Simulation summary

## Ca2RuO5 (P21/c)
DFT (r2SCAN) results
largest atomic moment: 0.99 μB
magnetisation: 0.23 T
lead of parallel spins over the best other order: 5 meV per magnetic atom

## Co2HfSnO6 (R3)
r²SCAN+U+rVV10 results
largest atomic moment: 2.61 μB
magnetisation: 0.00 T
lead of parallel spins over the best other order: -3 meV per magnetic atom

## AgNi3Fe2O4(BO3)2 (Pbam)
r²SCAN+U results
largest atomic moment: 3.99 μB
magnetisation: 0.33 T
lead of parallel spins over the best other order: -45 meV per magnetic atom

## Ni45Ag14Ge16 (P-3)
DFT (r2SCAN) results
remark: the magnetic order is undecided
largest atomic moment: 0.06 μB
magnetisation: 0.02 T
size of the spin polarisation at Fermi level: 29 %

## CuIn24Si11S36 (P1)
r²SCAN+rVV10 results
remark: the magnetic order is undecided
largest atomic moment: 0.11 μB
magnetisation: 0.01 T

## Ta4Mo3Fe (Pmmm)
DFT (r2SCAN) results
largest atomic moment: 1.63 μB
magnetisation: 0.00 T
size of the spin polarisation at Fermi level: 0.00 %
lead of parallel spins over the best other order: -21 meV per magnetic atom

## Hf2VAu (Pmma)
DFT (r2SCAN) results
largest atomic moment: 1.75 μB
magnetisation: 0.00 T
size of the spin polarisation at Fermi level: 0.00 %
lead of parallel spins over the best other order: -127 meV per magnetic atom

## Mg7Zn3Ni5O15 (P1)
r²SCANh results
remark: the magnetic order is undecided
largest atomic moment: 1.66 μB
magnetisation: 0.00 T
lead of parallel spins over the best other order: -104 meV per magnetic atom

## t-Fe3B (I-4)
DFT (r2SCAN) results
largest atomic moment: 2.65 μB
magnetisation: 2.16 T
size of the spin polarisation at Fermi level: 33 %
lead of parallel spins over the best other order: 126 meV per magnetic atom
expt.: saturation magnetisation 1.62 T (tetragonal, 298 K)

## BaFe2O3(OH)2·7H2O (P-1)
r²SCAN+U+rVV10 results
largest atomic moment: 3.70 μB
magnetisation: 0.00 T
lead of parallel spins over the best other order: -237 meV per magnetic atom

## MnF3 (R-3)
r²SCAN+U results
largest atomic moment: 3.94 μB
magnetisation: 0.87 T
lead of parallel spins over the best other order: 64 meV per magnetic atom
expt.: MnF3 (monoclinic, C2/c): ordered moment 4 μB (for Mn, 4.2 K)

## Y3Rh (Pnma)
DFT (r2SCAN) results
largest atomic moment: 0.05 μB
magnetisation: 0.06 T
size of the spin polarisation at Fermi level: 5 %
lead of parallel spins over the best other order: 7.6 meV per magnetic atom

## Ni2VSb (P63/mmc)
DFT (r2SCAN) results
largest atomic moment: 1.87 μB
magnetisation: 0.00 T
size of the spin polarisation at Fermi level: 0.00 %
lead of parallel spins over the best other order: -132 meV per magnetic atom

## YUO4 (I41/amd)
DFT (r2SCAN) results
largest atomic moment: 0.95 μB
magnetisation: 0.15 T
lead of parallel spins over the best other order: 4 meV per magnetic atom

## ZrMn6GaGe5 (P-6m2)
DFT (r2SCAN) results
largest atomic moment: 2.46 μB
magnetisation: 0.00 T
size of the spin polarisation at Fermi level: 0.00 %
lead of parallel spins over the best other order: -5 meV per magnetic atom

## Bi7Ru16AsO48 (Cm)
DFT (r2SCAN) results
largest atomic moment: 1.34 μB
magnetisation: 0.08 T
lead of parallel spins over the best other order: -48 meV per magnetic atom